First-principles data

As2 Bi2 S1 Se4 Te1 (P2/m) | MACE-MPA-0+D3(BJ) (machine-learned potential) | conventional cell volume 532.3 Å³ | number of formula units Z 2
Cd2 Mg4 S5 Se1 (P3m1) | DFT (r2SCAN) | conventional cell volume (Z = 1) 289.0 Å³ | volume per atom 24.08 Å³
thallium nickel cobalt chloride (Tl2NiCoCl6) (P4/mmm) | r²SCAN+U+rVV10 | conventional cell volume (10 atoms) 225.9 Å³ | volume per atom 22.59 Å³
gold silicide (AuSi) (Immm) | MS-PBEl | conventional cell volume 141.8 Å³ | number of formula units Z 4
thallium barium tantalum oxide (TlBa2TaO6) (Fm-3m) | r²SCAN+rVV10 | conventional cell volume (40 atoms) 593.2 Å³
As1 Ge1 P1 Zn1 (I2_12_12_1) | PET-MAD-S 1.6 (machine-learned potential) | conventional cell volume (Z = 4) 340.1 Å³
rubidium thorium molybdenum oxide (Rb2ThMo3O12) (C2/c) | r²SCANh | conventional cell volume (72 atoms) 1184 Å³ | volume per atom 16.44 Å³
Ag15 Al16 In1 S24 Te8 (P1) | r²SCANh | conventional cell volume 1505 Å³ | number of atoms in the cell 64